Computed values

trigonal KSc2Hf3B8O2 (space group P-3m1, #164)
functional: DFT (r2SCAN)
dominant facet family's share of the equilibrium crystal shape (ECS) area: 79 %
elongation of the crystal's equilibrium form: 1
ECS sphericity: 0.52

orthorhombic Tb2SbSe (space group Pmmn, #59)
functional: r2SCAN+rVV10
remark: 100% if the elements aren't told apart
dominant facet family's share of the equilibrium crystal shape (ECS) area: 66 %

tetragonal Ti8Si (space group I4/mmm, #139)
functional: DFT (r2SCAN)
remark: 43% if the elements aren't told apart
dominant facet family's share of the equilibrium crystal shape (ECS) area: 30 %